DFT results

When Ti3Ta3B4 (No. 38) is calculated with r²SCAN, the NN B–B separation is 1.82 Å, the Ta–B nearest-neighbor distance is 2.42 Å and the Ti–B nearest-neighbor distance is 2.42 Å. When Li4Al3Ge3O12Br sodalite is calculated with HSE06, the calculated direct band gap is 5.31 eV, the calculated SOC-corrected band gap is 5.17 eV and the calculated Eg^dir (with SOC) is 5.17 eV. We ran MACE-MPA-0 (machine-learned potential) on Ti3O (No. 63) and found that its softest optical mode frequency at q = 0 (negative if unstable) is 90.76 cm^-1. When LaAl2 (No. 194) is calculated with r²SCAN, the volume per atom is 22.5 Å³ per atom. We ran HSE06+SOC on the interface of InAlP (18.75% In) with gallium arsenide on GaAs(001) and found that its conduction band offset (second layer relative to the first layer) is 0.140 eV, its valence band offset (first layer relative to the second layer) is -0.874 eV, its calculated energy gap of the first layer is 2.039 eV and its calculated energy gap of the second layer is 1.304 eV. We ran r2SCAN+U on MgFe2O4 (No. 63) (at 300 K) and found that its lattice thermal conductivity along the a axis is 5.9 W m-1 K-1, its κL along b is 4.5 W m-1 K-1 and its lattice thermal conductivity κl in the c direction is 4.5 W m-1 K-1. We ran r2SCAN+rVV10 on the Ca5TeSe4(001) surface (No. 87) (Ca5TeSe4-terminated, with Ca5TeSe4 beneath) and found that its outward relaxation of surface Te atoms relative to the slab center is 0.28 Å and its outward relaxation of surface Se atoms relative to the slab center is -0.01 Å. When SrMg2Pd2 (I4/mmm) is calculated with r²SCAN, the average Bader volume per Sr atom is 19.9 Å^3, the average Bader volume per Mg atom is 7.7 Å^3 and the average Bader volume per Pd atom is 37.6 Å^3. We ran PET-OMat-S (machine-learned potential) on a neutral Si-site vacancy (next to 2 Si, 4 Ta and 2 V) in TiTa2VSi8 (No. 5) (36-atom cell, from the pure elements) and found that its formation energy is -0.22 eV. We ran PBEsol on Ta substituting for Mo (site 2 of 2) in MoN (No. 194) (1 in 16) and found that its substitution energy is -1.66 eV. When the Mg–H complex (Mg(Zr)–H(i)) in monoclinic ZrO2 is calculated with HSE06 (remark: the host may rearrange around Mg_Zr–H_i(+1)), the metastable E(0/+) - E_VBM is 1.48 eV and the metastable E_CBM - E(0/+) is 3.72 eV. We ran r2SCAN+SOC on Mn3Ni9Ga3Al (No. 221) and found that its orbital contribution to the Mn magnetic moment with spins oriented along the a axis is 0.011 Bohr magnetons. We ran LDA on In3GaS4 (No. 8) (-1% biaxial strain in the (100) plane) and found that its calculated band-gap energy is 0.91 eV. We ran r2SCAN+rVV10 shifted to the HSE06 gap on Rb2HgCdBr6 (C2/m) and found that its refractive index along the b axis at 589 nm is 2.14, its refractive index n at 62° from [100] (λ = 589 nm) is 2.15 and its principal refractive index at 589 nm (axis inclined 19° to c) is 2.24. We ran r²SCAN on the (001) surface of AuO (C2/c) (ending in O over 2 Au) and found that its averaged surface energy E_surf is 0.96 J/m² and its mean tensile surface stress averaged over in-plane directions is 0.9 N/m. We ran HSE06 on the Ba2NdRuO6(100) surface (No. 12) (O-terminated, with 2 Ba beneath, from the bulk band edges) (remark: 4f levels left out) and found that its surface electron affinity is 2.07 eV. We ran r²SCAN on a dimolybdenum carbide/Ga2AsP(001) stack and found that its energy per unit interface area is 1.79 J/m². When the Ti2Mo(001) surface (No. 139) (14.1 Å film) is calculated with TM, the mean density of states in a window of roughly ±0.2 eV centred on EF is 1.601 states/eV per atom. When FeCo4Al5 (P4/mmm) is calculated with r²SCAN, the B0 is 165 GPa. When Sr2MgAg3Zn4 (P-4m2) is calculated with r²SCAN, the unscreened Drude plasma frequency ħω_p is 5.31 eV, the smallest eigenvalue of the unscreened plasma frequency tensor is 4.24 eV, the lowest plasmon frequency is 9.27 eV, the quasi-static Q_LSPR (−ε1/ε2) at 633 nm is 1.9, the solar absorptance αs (opaque) is 21 % and the visible light transmittance of a 10 nm film is 39 %. When O vacancy in CaY2O4 (Cmcm) (site 4c at 0 0.47 0.25) is calculated with r2SCAN with HSE06 band edges (remark: further charges may be stable), the zero-phonon line for hole capture in charge state +1 is 3.01 eV, the mean energy of the phonons coupled to hole capture by a centre of charge +1 is 47 meV and the vertical emission energy for radiative hole capture by the +1 state is 1.98 eV. When Pd2GeSi (No. 26) is calculated with r²SCAN, the reflectance trough wavelength is 750 nm and the minimum reflectance of the dip is 50 %. When RbLa2Br7 (Cmmm) is calculated with r2SCAN+SOC, the hole-band spin splitting is 0.00 meV, the α (VB spin splitting) is 0.00 eV Å, the SOC-induced conduction-band spin splitting is 0.00 meV and the SOC-induced spin-splitting parameter α (conduction band) is 0.00 eV Å. We ran HSE06 on YAgS2 (No. 19) (remark: without LO-TO splitting) and found that its highest-frequency Γ mode without LO–TO splitting is 335 cm^-1. When n-type carriers in C12H16Br2N2Na2O7S2 (No. 5) is calculated with r2SCAN+SOC (remark: The electrons are so heavy that they may hop rather than move in bands, which the calculation assumes), the maximum power factor per unit relaxation time (PF/τ) at 300 K is 8.0 ×10¹⁰ W/(m K² s). We ran r²SCAN on K2CaTa2O7 (No. 139) and found that its mean atoms-in-molecules (AIM) charge on K is 0.85 e, its mean atoms-in-molecules (AIM) charge on Ca is 1.66 e, its mean atoms-in-molecules (AIM) charge on Ta is 3.01 e and its mean atoms-in-molecules (AIM) charge on O is -1.34 e. We ran r2SCAN+SOC on holes in the valence band of Ba2CaSnTe4 (No. 10) and found that its 900 K Seebeck coefficient when doped to 1e+18 carriers per cubic centimeter is 736 uV/K, its 900 K Seebeck coefficient when doped to 1e+19 carriers per cubic centimeter is 538 uV/K, its 900 K Seebeck coefficient when doped to 1e+20 carriers per cubic centimeter is 340 uV/K and its 900 K Seebeck coefficient when doped to 1e+21 carriers per cubic centimeter is 146 uV/K. When Ba2TaWO6 (Fm-3m) is calculated with r2SCAN+U, the volume per atom is 13.9 Å³ per atom. When the (010) surface of Ag4CuIn (Amm2) (7.4 Å film) is calculated with r²SCAN, the surface energy γ is 0.88 J/m². When Gd2ZnGa3 (No. 8) is calculated with r²SCAN, the mean atoms-in-molecules (AIM) charge on Gd is 1.36 e, the mean atoms-in-molecules (AIM) charge on Zn is -0.49 e and the mean atoms-in-molecules (AIM) charge on Ga is -0.74 e. When Sc3PdGa3Si2 (No. 189) is calculated with r²SCAN, the scandium 3d density of states at the Fermi energy per eV per scandium atom is 0.66, the palladium 4d density of states at the Fermi energy per eV per palladium atom is 0.27, the gallium 4s density of states at the Fermi energy per eV per gallium atom is 0.066, the gallium 4p density of states at the Fermi energy per eV per gallium atom is 0.21 and the silicon 3p density of states at the Fermi energy per eV per silicon atom is 0.15. When a film of rhombohedral IGZO(11-20) on tetragonal silver aluminum sulfide (101) is calculated with r2SCAN+rVV10, the separation work is 1.28 J/m², the minimum atom–atom distance between film and substrate is 1.72 Å and the interface dipole Δ is -1.60 eV.